Calculated properties

crystal	space group	theory	energy of formation [eV per atom]
orthorhombic Li$_{2}$YGa	Pmma	PBE	-0.27
cubic Ti$_{6}$SiSb	Pm$\bar{3}$	r2SCAN	-0.43
orthorhombic YAcSe$_{3}$	Pnma	r2SCAN	-2.31
tetragonal Sr$_{2}$Hg	I4/mmm	r2SCAN	-0.38